Computed values

crystal	symmetry	case	functional	remark	result
tetragonal ScGeTaO<sub>6</sub>	P4<sub>2</sub>nm	-	SevenNet-0 (machine-learned potential)	-	Hill-averaged shear modulus G<sub>H</sub> 95.37 GPa; aggregate Young's modulus Y (VRH) 245.7 GPa; C<sub>11</sub> 255.2 GPa; C<sub>12</sub> 155.6 GPa; C<sub>13</sub> 135.5 GPa; C<sub>33</sub> 402.5 GPa
MgLaAgSi2	I-4m2	(100) surface, 4.2 Å film	HSE06	doubtful	surface EA 2.99 eV
monoclinic NaSb(CO<sub>3</sub>)(SO<sub>4</sub>)	P2<sub>1</sub>	-	r2SCAN	-	mean atomic volume 16.4 Å³ per atom
Nb2Co2AlSb	I-42d	at 600 K	r2SCAN	-	lattice thermal conductivity (κ<sub>l</sub>) along [100] 8.3 W m-1 K-1; κ<sub>lat</sub> (b axis) 8.3 W m-1 K-1; κ<sub>L</sub> along c 7.4 W m-1 K-1